Calculated properties

Within vdW-DF-cx, F2 La1 O1 Tl1 [R-3m, #166] is found to have a volume of the conventional unit cell (hexagonal axes, Z = 6) of 569.4 Å³ and a volume per atom of 18.98 Å³.

Within r2SCAN meta-GGA, Y4NbTe5 [I4/m] is found to have a cell volume (Z = 2) of 571.2 Å³ and a volume per atom of 28.56 Å³.